First-principles data

compound  space group  method  result
LuVOs2  Pm-3m  r²SCAN  volume of the conventional unit cell 253.6 Å³; number of formula units Z 4
cubic magnesium stannide  -  r2SCAN+D3(BJ)-ATM  volume of the conventional unit cell (Z = 4) 304.5 Å³; volume per atom 25.38 Å³
Mg5Ni2O8  P-1  r2SCAN+U  unit cell volume 143.2 Å³; number of formula units Z 1; volume per atom 9.550 Å³
SrCu4Al6  P-6m2  r²SCAN  conventional cell volume 175.7 Å³; number of formula units Z 1
SnCaF4  P4/mmm  r²SCAN  unit cell volume 89.56 Å³; number of formula units Z 1
Be2Zr  P6/mmm  LDA  cell volume V 38.98 Å³; number of atoms in the cell 3; volume per atom 12.99 Å³
BaAu2Se2  C2  r2SCAN+rVV10  cell volume 284.4 Å³; number of atoms in the cell 10
IrSi2  Pnnm  GGA-PBEsol  cell volume V 92.18 Å³; number of atoms in the cell 6; volume per atom 15.36 Å³